formula, symmetry, case, theory, remark, result
amorphous 38.9Al₂O₃-37.5SrO-23.6SiO₂ (mol%), -, -, r²SCAN with HSE06's shift, a learned potential made the glass, calculated Tauc gap 5.759 eV; refractive index at 633 nm 1.643
C19H13BrO2, #4, -, r²SCAN+rVV10, -, nearest neighbours (C–H) 1.08 Å; nearest neighbours (C–O) 1.21 Å; nearest neighbours (C–C) 1.37 Å; nearest neighbours (C–Br) 1.96 Å
CsTiSnBr6, C2, -, r²SCAN+U+rVV10, -, electron density of states mass 7.5 m_e; effective density of conduction states at 300 K 5.1e+20 per cm³; distance to the next conduction band of its spin 0.04 eV; distance to the conduction bottom of the other spin 0.68 eV; hole mass 5.6 m_e; hole density of states mass 6.3 m_e
Ba3ZnRu2O9, P-3m1, at 600 K, DFT (r2SCAN), -, frequency below which heat is carried in 100 nm grains (50%) 81 cm-1; frequency below which heat is carried in 100 nm grains (90%) 306 cm-1
tetragonal perovskite O3PbV, -, -, DFT (r2SCAN), -, largest atomic moment 0.69 μB; magnetisation 0.00 T; lead of parallel spins over the best other order -19 meV per magnetic atom
Al3Ba5F19, #87, -, DFT (r2SCAN), -, energy above hull 13 meV/atom; cohesive energy 5.49 eV/atom; density 4.72 g/cm³
WMoTaC3, P-6, -, hybrid DFT (HSE06), -, formation energy -0.21 eV/atom
C9H4N3OSTl, #14, -, r²SCAN+rVV10, -, hole mass (normal to the ab plane) 11 m_e; hole mass (along b) 13 m_e
Ni2PtS6, C2/m, -, r²SCAN+rVV10, -, exfoliation energy 20.5 meV/Å²; exfoliation energy 68 meV/atom; exfoliation energy from a better stacking 21.3 meV/Å²
Nb3W2Mo4, P-3m1, -, r²SCAN+SOC, doubtful, density of states within about 0.2 eV of the Fermi level 0.509 states/eV per atom
CLa6S2Se3, #12, -, r²SCAN+rVV10, -, plasma frequency 3.25 eV; rms Fermi velocity 5.16 ×10⁵ m/s; resistivity times mean free path 24.9 ×10⁻¹⁶ Ω m²; lowest plasma frequency 2.83 eV; highest plasma frequency 3.46 eV; resistivity times mean free path along best axis 22.2 ×10⁻¹⁶ Ω m²
cristobalite-type AsBO4, #82, temperature: 300, DFT (r2SCAN), -, lattice thermal conductivity along c at 300 K by the Boltzmann equation in r2SCAN 37.25 W/(m K)
K3LuSb2, Ibam, at 300 K, r²SCAN+rVV10, -, median free path (heat carriers) 15 nm; median speed (heat carriers) 1.4 km/s; median lifetime (heat carriers) 9.6 ps
AlCoV, #107, -, DFT (PBEsol), -, lowest optical phonon at the zone centre (negative if imaginary) 239.2 cm⁻¹
Ca3GeO, #62, -, DFT (r2SCAN), -, mean Bader basin volume (Ca) 14.2 Å³; mean Bader basin volume (Ge) 46.4 Å³; mean Bader basin volume (O) 15.4 Å³
C4K2N4Pd, #14, -, DFT (r2SCAN), -, hole mass (along a) 2.0 m_e